Simulation summary

Crystal	Space group	Method	Result
YNbO4	Cmmm	DFT (PBEsol)	cell volume V 157.1 Å³; number of atoms in the cell 12; volume per atom 13.09 Å³
cubic perovskite rubidium calcium trifluoride	-	r2SCAN meta-GGA	cell volume 88.05 Å³; number of formula units Z 1
tetragonal TiGeO$_4$	I$\bar{4}$	r2SCAN meta-GGA	unit cell volume (12 atoms) 246.0 Å³
tetragonal SnSi$_6$C$_7$	I$\bar{4}$m2	PET-OMat-S (machine-learned potential)	unit cell volume 313.9 Å³; number of atoms in the cell 28